DFT results

[HSE06+SOC] monoclinic ordered MgSiAs1.5P0.5 (C2), holes in the valence band: max. power factor/τ (Seebeck magnitude ≥ 100 μV/K, T = 300 K) = 11 ×10¹⁰ W/(m K² s)